Calculated properties

r2SCAN meta-GGA run on MnPt4 (I4/m, no. 87) finished: vibrational Helmholtz free energy at 50 K = 23 meV per atom, vibrational Helmholtz free energy at 100 K = 17 meV per atom, vibrational Helmholtz free energy at 200 K = -7 meV per atom, vibrational Helmholtz free energy at 298 K = -42 meV per atom, vibrational Helmholtz free energy at 600 K = -196 meV per atom, vibrational Helmholtz free energy at 1000 K = -459 meV per atom
r2SCAN meta-GGA run on HoIrGe2 (Immm, no. 71) finished: vibrational Helmholtz free energy at 50 K = 27 meV per atom, vibrational Helmholtz free energy at 100 K = 22 meV per atom, vibrational Helmholtz free energy at 200 K = 0.0 meV per atom, vibrational Helmholtz free energy at 298 K = -33 meV per atom, vibrational Helmholtz free energy at 600 K = -178 meV per atom, vibrational Helmholtz free energy at 1000 K = -429 meV per atom